When F on O's site next to Ga on Zr's site in monoclinic ZrO2 (P21/c) is calculated with r²SCAN, the minimum energy found with respect to the nearest pair for charge 0 and defect–defect distance 3.61 Å is 0.37 eV, the minimum energy found with respect to the nearest pair for charge 0 and defect–defect distance 3.75 Å is 0.41 eV, the minimum energy found with respect to the nearest pair for charge 0 and defect–defect distance 3.96 Å is 0.37 eV, the minimum energy found with respect to the nearest pair for charge 0 and defect–defect distance 4.31 Å is 0.34 eV, the minimum energy found with respect to the nearest pair for charge 0 and defect–defect distance 4.57 Å is 0.37 eV and the minimum energy found with respect to the nearest pair for charge 0 and defect–defect distance 4.81 Å is 0.37 eV.
When the P_Ge–C_Si center in zinc-blende Si0.5Ge0.5 (F-43m, No. 216) (chemically ordered alloy) is calculated with r²SCAN (remark: C_Si–P_Ge(+1) can rearrange into a lower defect), the minimum energy found with respect to the nearest pair for charge +1 and defect–defect distance 4.6 Å is -0.51 eV.
We ran r²SCAN on the N_O–Ba_Hf center in monoclinic HfO2 and found that its minimum energy found with respect to the nearest pair for charge -3 and defect–defect distance 4.6 Å is -0.43 eV and its minimum energy found with respect to the nearest pair for charge -3 and defect–defect distance 4.92 Å is -0.56 eV.
When the N_O–Ga_In center in bixbyite In2O3 is calculated with r²SCAN, the minimum energy found with respect to the nearest pair for charge -1 and defect–defect distance 4.01 Å is -0.02 eV, the minimum energy found with respect to the nearest pair for charge -1 and defect–defect distance 4.11 Å is -0.07 eV and the minimum energy found with respect to the nearest pair for charge -1 and defect–defect distance 4.55 Å is -0.04 eV.